(110) Co₄Ni₃ surface [Immm, #71], 10.0 Å thick film / r2SCAN / surface energy γ: 2.25 J/m^2
NiAl2O4 [I41/amd], Te substituting for Ni, 1 in 4 / r2SCAN / DOS near EF (about ±0.4 eV): 0.105 states/eV per atom / near-EF spin polarization: -18.07 % / total spin magnetic moment of the cell: 4.462 μ_B / maximum site-projected spin moment: 1.477 μ_B
TaNb3P8 [P1], +1.2% biaxial strain in the (001) plane / PET-OMAD-S+D3(BJ) (machine-learned potential) / energy difference ΔE with respect to the unstrained lattice: 3.711 meV atom⁻¹ / mean in-plane stress σ∥ (positive = tensile): 3.355 GPa
Pt₄NiAl₂Ge₃ [Amm2, #38] / PBEsol / volume per atom: 14.5 Å^3/atom
Mg₂Ge₃O₈ [C2/m, #12], evaluated at temperature T = 300 K / r2SCAN / frequency at which the normalised accumulated lattice thermal conductivity reaches 50%: 77 cm^-1 / frequency at which the normalised accumulated lattice thermal conductivity reaches 90%: 195 cm^-1
(210) Hf₃Pt surface [Pm3̄n, #223] / r2SCAN / surface energy γ: 1.98 J/m^2
LaPdGa₁₁ [C2/m, #12] / r2SCAN / unscreened Drude plasma frequency ħω_p: 5.65 eV / lowest of the three principal unscreened plasma energies: 5.06 eV / lowest plasmon energy ħω_pl: 13.46 eV / plasmonic quality factor −ε1/ε2 at 633 nm: 0.84 / solar energy absorption of an opaque layer: 22 % / visible light transmittance of a 10 nm film: 11 %
BiSc₅Te₄ [Immm, #71] / r²SCAN+rVV10 / 450 nm reflectance: 30 % / 550 nm reflectance: 26 % / 633 nm reflectance: 27 % / 650 nm reflectance: 27 %
Pd2Au4Bi3 [C2/m] / r2SCAN / spectral extent of optical hyperbolicity: 0.00 eV / mean imaginary part of the interband dielectric function from 800 to 2500 nm: 39
Rb₂ZnO₂ [Ibam, #72] / SevenNet-0 (machine-learned potential) / bulk elastic modulus: 31 GPa
PdCu₅Al₂ [Pbam, #55] / r2SCAN / 450 nm reflectance: 45 % / 550 nm reflectance: 54 % / 633 nm reflectance: 72 % / 650 nm reflectance: 76 %
Na₄Pd₃RhO₈ [C2/m, #12] / r2SCAN / net spin moment: 0.06 Bohr magnetons per atom